Computed values

## GaSb grown in a hydrogen ambient (10^−1 bar, 700 °C, anion share 0.85) with Zn at a doping level of 10^19.3 cm⁻³ and given a post-growth anneal at 400 °C
VASP (PBEsol with hybrid band edges) results
log10 of the hole concentration in cm⁻³: 19.30
common logarithm of the solubility per cubic centimeter: 20.46
chemical-potential supersaturation: -0.591 eV

## WS2 with 25% WSe2, doped with 10^20.5 cm⁻³ Ta, grown at 1100 °C with anion share 0.6 and 10^−3 bar of hydrogen, annealed at 775 °C
Our DFT code (r2SCAN) results
remark: hydrogen from H2 or its compound with the anion, whichever gives it the lower chemical potential
log10 of the hole concentration in cm⁻³: 20.50
chemical-potential supersaturation: -0.275 eV

## GaAs grown at 800 °C (anion share 0.3) with Cd at a doping level of 10^18.2 cm⁻³
VASP (PBEsol with hybrid band edges) results
log10 of the hole concentration in cm⁻³: 18.09
base-10 logarithm of the compensating charge per cubic centimeter: 13.39
chemical-potential supersaturation: -0.114 eV

## CdTe grown at 900 °C (anion share 0.25) with As at a doping level of 10^18 cm⁻³
HSE (33% exact exchange) defect energies in mass action results
log10 of the hole concentration in cm⁻³: 17.65
base-10 logarithm of the compensating charge per cubic centimeter: 16.84
chemical-potential supersaturation: -0.463 eV

## BAs grown at 725 °C (anion share 0.6) with Be at a doping level of 10^19.67 cm⁻³
VASP (PBEsol) results
log10 of the hole concentration in cm⁻³: 19.67
acceptor energy level: 0.0454 eV
chemical-potential supersaturation: 0.0721 eV

## phosphorus-doped ZnTe (10^18.8 cm⁻³) codoped with sulfur (10^17.5 cm⁻³) and grown at T = 1000 °C with anion share 0.1
HSE (33% exact exchange) defect energies in mass action results
log10 of the hole concentration in cm⁻³: 18.79
base-10 logarithm of the compensating charge per cubic centimeter: 17.06
chemical-potential supersaturation: -0.427 eV

## InP, doped with 10^18.4 cm⁻³ Mg, grown at 450 °C with anion share 0.7
Our DFT code (r2SCAN) results
log10 of the hole concentration in cm⁻³: 18.18
base-10 logarithm of the compensating charge per cubic centimeter: 17.36
chemical-potential supersaturation: 0.0758 eV

## WSe2, doped with 10^20.7 cm⁻³ Nb, grown at 1100 °C with anion share 0.65
HSE06 defect energies with mass action results
log10 of the hole concentration in cm⁻³: 20.70
common logarithm of the solubility per cubic centimeter: 21.03
chemical-potential supersaturation: -0.228 eV

## zinc-doped InAs containing 47 mol% GaAs, with a dopant concentration of 10^18.17 cm⁻³, after growth in 10^−1 bar of hydrogen at 600 °C and anion share 0.6 followed by annealing at 400 °C
VASP (PBEsol with hybrid band edges) results
log10 of the hole concentration in cm⁻³: 18.13
acceptor energy level: 0.0190 eV
base-10 logarithm of the compensating charge per cubic centimeter: 14.43
chemical-potential supersaturation: -0.488 eV

## niobium-doped MoS2 containing 50 mol% WS2, with a dopant concentration of 10^20.63 cm⁻³, after growth in 10^−3.5 bar of hydrogen at 900 °C and anion share 0.4 followed by annealing at 425 °C
Our DFT code (r2SCAN) results
remark: hydrogen from H2 or its compound with the anion, whichever gives it the lower chemical potential
log10 of the hole concentration in cm⁻³: 20.63
acceptor energy level: 0.104 eV
common logarithm of the solubility per cubic centimeter: 20.46
chemical-potential supersaturation: 0.106 eV

## GaSb grown at 400 °C (anion share 0.4) with Be at a doping level of 10^19.18 cm⁻³
VASP (PBEsol with hybrid band edges) results
log10 of the hole concentration in cm⁻³: 19.18
base-10 logarithm of the compensating charge per cubic centimeter: 13.9
chemical-potential supersaturation: -0.00339 eV

## GaAs grown in a hydrogen ambient (10^−0.5 bar, 575 °C, anion share 0.5) with Be at a doping level of 10^18.3 cm⁻³ and given a post-growth anneal at 575 °C
Our DFT code (r2SCAN) results
log10 of the hole concentration in cm⁻³: 18.30
acceptor energy level: 0.0202 eV
common logarithm of the solubility per cubic centimeter: 20.33
chemical-potential supersaturation: -0.754 eV